First-principles data

Ta2Ge (space group I4/mmm) by DFT-r2SCAN → e-ph resistivity at 300 K (I ∥ ab) 21.21 micro-ohm cm, ρph(300 K) along c 14.53 micro-ohm cm, total EPC strength λ 0.359, electron mean free path λ (300 K) 7.846 nm; vs measured: Ta2Ge (phase not stated): resistivity 330 μΩ cm (298 K)
MgRh2B2 (space group I4/mmm) by DFT-r2SCAN → e-ph resistivity at 300 K (I ∥ ab) 12.02 micro-ohm cm, ρph(300 K) along c 23.30 micro-ohm cm, total EPC strength λ 0.201, electron mean free path λ (300 K) 21.23 nm
Zr2C (space group P4_2/mnm) by DFT-PBEsol → e-ph resistivity at 300 K (I ∥ ab) 22.23 micro-ohm cm, ρph(300 K) along c 21.11 micro-ohm cm, total EPC strength λ 0.337, electron mean free path λ (300 K) 6.346 nm
Y3C (space group R-3m) by DFT-PBEsol → e-ph resistivity at 300 K (I ∥ ab) 98.17 micro-ohm cm, ρph(300 K) along c 86.80 micro-ohm cm, total EPC strength λ 0.607, electron mean free path λ (300 K) 2.440 nm
LaPd2Ga (space group R-3m), keeping the LaPd2Sn lattice by DFT-r2SCAN → e-ph resistivity at 300 K (I ∥ ab) 21.50 micro-ohm cm, ρph(300 K) along c 74.09 micro-ohm cm, total EPC strength λ 0.661, electron mean free path λ (300 K) 4.691 nm
Ti2CSn (space group R-3m) by DFT-r2SCAN → e-ph resistivity at 300 K (I ∥ ab) 16.64 micro-ohm cm, ρph(300 K) along c 36.78 micro-ohm cm, total EPC strength λ 0.373, electron mean free path λ (300 K) 6.302 nm
YSc3C2Se2 (space group P3m1) by DFT-PBEsol (remark: doubtful) → e-ph resistivity at 300 K (I ∥ ab) 56.32 micro-ohm cm, ρph(300 K) along c 137.6 micro-ohm cm, total EPC strength λ 0.201, electron mean free path λ (300 K) 10.60 nm